Task: estimate the DFT-r2SCAN result for Co2GeP (Pmn21).
Answer: conventional cell volume (Z = 2) 95.76 Å³